Simulation summary

Compound & Symmetry & Theory & Result \\
\hline
BiTeF & #186 & optPBE-vdW & cell volume V (Z = 2) 169.5 Å³ \\
TiVO4(OH) & #14 & r2SCAN+U & cell volume V (32 atoms) 376.3 Å³; volume per atom 11.76 Å³ \\
La4Fe4AlGa & #5 & DFT (PBEsol) & volume of the conventional unit cell (20 atoms) 395.9 Å³; volume per atom 19.80 Å³ \\
AgHgZn & #107 & r2SCAN+rVV10 & unit cell volume (Z = 2) 104.7 Å³ \\
CoRh2Zn & #225 & DFT (r2SCAN) & conventional cell volume (16 atoms) 210.9 Å³ \\
Ca2CrNbN4 & #10 & DFT (r2SCAN) & cell volume V (8 atoms) 93.68 Å³ \\
ScInSe3 & #11 & r2SCAN+rVV10 & unit cell volume 521.8 Å³; number of atoms in the cell 20 \\
La2Pd3Zn6 & #189 & DFT (PBEsol) & unit cell volume (Z = 1) 203.9 Å³ \\